{"formula": "intermetallic LaCoIn4", "sg": "Cmcm, No. 63", "xc": "SG4", "unit-cell volume (Z = 4) [Å³]": 532.2}
{"formula": "Sc2InAlN4", "sg": "P3m1", "xc": "PET-OMAD-S (machine-learned potential)", "unit cell volume [Å³]": 108.0, "number of formula units Z": 1}
{"formula": "brucite MDH", "sg": "P-3m1, No. 164", "xc": "RPBE", "remark": "it relaxed far from the starting structure", "unit-cell volume (Z = 1) [Å³]": 54.20, "volume per atom [Å³]": 10.84}
{"formula": "gallium indium nitride GaIn2N3", "sg": "Imm2, No. 44", "xc": "r2SCAN", "unit cell volume [Å³]": 169.5, "number of atoms in the cell": 12}
{"formula": "Mo1 S5 Se1 Ta2", "sg": "Cm, No. 8", "xc": "rVV10", "cell volume V (Z = 2) [Å³]": 357.9, "volume per atom [Å³]": 19.89}
{"formula": "intermetallic AgAl", "sg": "P63/mmc, No. 194", "xc": "PET-OMat-S (machine-learned potential)", "unit cell volume [Å³]": 67.47, "number of formula units Z": 2, "volume per atom [Å³]": 16.87}
{"formula": "intermetallic Ba4AuZn3", "sg": "Pmm2, No. 25", "xc": "r2SCAN", "unit-cell volume [Å³]": 277.4, "number of formula units Z": 1, "volume per atom [Å³]": 34.68}
{"formula": "scandium molybdenum oxide ScMoO4", "sg": "P2/c, No. 13", "xc": "r2SCAN0", "unit cell volume [Å³]": 132.5, "number of atoms in the cell": 12}
{"formula": "Mo3Ag", "sg": "Cmmm", "xc": "vdW-DF3-opt1", "volume of the conventional unit cell [Å³]": 126.5, "number of atoms in the cell": 8, "volume per atom [Å³]": 15.81}
{"formula": "Cu3 Rb1 Se1 Te1", "sg": "P3m1, No. 156", "xc": "rSCAN", "cell volume V [Å³]": 175.1, "number of formula units Z": 1}
{"formula": "intermetallic Sr2AgAl", "sg": "Amm2, No. 38", "xc": "MACE-MPA-0 (machine-learned potential)", "unit-cell volume (Z = 2) [Å³]": 263.8}
{"formula": "lautite (CuAsS)", "sg": "Pnma, No. 62", "xc": "PBEsol", "unit-cell volume (12 atoms) [Å³]": 226.3, "volume per atom [Å³]": 18.86}
{"formula": "Br1 F1 Rb2", "sg": "P4/mmm, No. 123", "xc": "PBE", "volume of the unit cell [Å³]": 142.0, "number of formula units Z": 1, "volume per atom [Å³]": 35.51}
{"formula": "Rh2Ni", "sg": "P-3m1", "xc": "MACE-MPA-0 (machine-learned potential)", "conventional cell volume [Å³]": 39.87, "number of formula units Z": 1}
{"formula": "CrB-type tungsten monoboride", "xc": "r2SCAN", "volume of the conventional unit cell (8 atoms) [Å³]": 82.80, "volume per atom [Å³]": 10.35}
{"formula": "CuAu-ordered Ga2AsP", "sg": "P-4m2", "xc": "r2SCAN", "volume of the unit cell [Å³]": 85.68, "number of formula units Z": 1}
{"formula": "intermetallic Na2TlBi", "sg": "Pmmn, No. 59", "xc": "r2SCAN", "unit cell volume (Z = 2) [Å³]": 225.9}
{"formula": "intermetallic LiBi", "sg": "P4/mmm, No. 123", "xc": "PBE", "unit cell volume [Å³]": 48.14, "number of formula units Z": 1}
{"formula": "AlB3N2P2", "sg": "Cm", "xc": "PET-MAD-S 1.6 (machine-learned potential)", "unit cell volume [Å³]": 161.5, "number of atoms in the cell": 16, "volume per atom [Å³]": 10.09}
{"formula": "strontium yttrium iron oxide Sr3YFe2O9", "sg": "P-3m1, No. 164", "xc": "r2SCAN+U", "conventional cell volume (Z = 1) [Å³]": 189.1}
{"formula": "cubic dimagnesium germanide", "xc": "PBEsol", "volume of the unit cell [Å³]": 257.4, "number of atoms in the cell": 12}
{"formula": "Si3N4 (trisilicon tetranitride)", "sg": "P63/m, No. 176", "xc": "r2SCAN", "unit cell volume (56 atoms) [Å³]": 606.5}
{"formula": "Ge1 Hf8 O32 Sn7", "sg": "Fmmm, No. 69", "xc": "r2SCANh", "cell volume [Å³]": 2319, "number of formula units Z": 4}
{"formula": "H1 I1 Li2 O1", "sg": "Pnma, No. 62", "xc": "RPBE", "cell volume (20 atoms) [Å³]": 423.3, "volume per atom [Å³]": 21.16}